Simulation summary

tetragonal ordered Mg₀.₅Cd₀.₅O [I4̄2d] by r2SCAN meta-GGA -> bulk modulus B 115 GPa
orthorhombic SrCu₂TiS₄ [I222] by r2SCAN meta-GGA -> formation energy relative to the convex hull 81 meV per atom, cohesive energy 4.49 eV atom⁻¹, crystal density 3.82 g/cm3
Cs2WOCl5 [I4mm] by r2SCAN+U+rVV10 -> formation energy relative to the convex hull 0.0 meV per atom, crystal density 4.13 g/cm3
monoclinic FeSiB [C2/m] by r2SCAN meta-GGA -> crystal density 5.25 g/cm3, energy relative to the most stable decomposition products 56 meV per atom, cohesive energy 5.34 eV atom⁻¹, D(EF) 0.09 per eV per atom
orthorhombic Ba₃AlF₉ [Pnma], Baᵢ by r2SCAN with HSE06 band edges -> ε(2+/+) − Ev 7.30 eV, Ec − ε(2+/+) 1.65 eV
hexagonal Er₃NiGaS₇ [P6₃] by r2SCAN+rVV10 -> formation energy per atom -1.8 eV atom⁻¹
tetragonal RbKCdS₂ [I4̄m2] by HSE06 hybrid DFT -> calculated minimum direct band gap 2.030 eV
tetragonal SrCuF₄ [I4/mcm] by r2SCAN meta-GGA -> 1D u_rms(Sr) at 298 K 0.090 Å, 1D u_rms(Cu) at 298 K 0.096 Å, 1D u_rms(F) at 298 K 0.126 Å